DFT results

cubic CdS(100) covered by LaOBr(001) was studied in r2SCAN+rVV10, where its work of separation equals 0.47 J/m², its shortest distance across equals 2.98 Å and its interface dipole equals 0.06 eV. Within r2SCAN+rVV10, LiRhO2(0001) covered by InGaN2(100) [wurtzite (11-20)] is found to have a work of separation of 1.49 J/m², a shortest distance across of 1.92 Å and an interface dipole of 2.18 eV.